Q: What does r2SCAN give for Be2MgSb2 (No. 164)?
A: The net moment per formula unit is 0.00 μB.

Q: What does r2SCAN give for In4Sr (No. 12)?
A: The magnetic moment is 0.00 μB/formula unit.

Q: What does HSE06 give for Sm2YMn4Sn4 (Immm) (remark: another spin order may be lower)?
A: The net magnetic moment is 29.85 μB/formula unit.

Task: estimate the r2SCAN result for tungsten(VI) oxide (No. 161).
Answer: total spin moment per formula unit 0.00 μB